| crystal | symmetry | case | method | result |
|---|---|---|---|---|
| BrCa4Cl3F2H2 | Fmm2, No. 42 | - | rVV10 | electron band mass 0.61 m_0 |
| Ba4InO8Ta | Cmmm, No. 65 | for T = 300 K | r2SCAN | grain-interior phonon thermal conductivity parallel to a at 100 nm grain size 2.7 W/m-K; κ_L along b in a single 100 nm grain 2.0 W/m-K; intragranular κ_lat along the c axis (grain size 100 nm) 2.6 W/m-K |
| As2Mg2Zn | Ibam, No. 72 | uniaxial strain ∥ [001]: +3%, transverse dimensions constant | revTPSS | calculated bandgap 0.0 eV |
| C20H28CuNa2O26 | C2/m, No. 12 | - | r2SCAN+rVV10 | Cu atomic magnetic moment μ(Cu) 0.77 μB |